Computed values

HSE06 gives the N_O defect in orthorhombic Ca3SiO [Pnma, no. 62] an ε(0/-) − Ev of 0.00 eV and an Ec − ε(0/-) of 0.61 eV.
r2SCAN predicts that orthorhombic ZrAg3 [Pmmn, no. 59] has an average QTAIM charge of Zr of 1.63 e and an average QTAIM charge of Ag of -0.54 e.
phonons alone in r2SCAN, at 300 K gives Cr3TcB8 [Pm] (spin-orbit: if heavy) a ρph(300 K) from r2SCAN with any SOC correction of 14.35 micro-ohm cm and a r2SCAN electron mean free path at 300 K, including any spin-orbit correction of 9.0 nm.
r2SCAN+rVV10 gives I41/amd TiO2(112) on F-43m GaAs(110) an ideal work of separation (W_sep) of 0.479 J m-2, a closest atomic contact across the interface of 1.86 angstrom and a dipole-induced potential shift at the interface of 0.147 eV.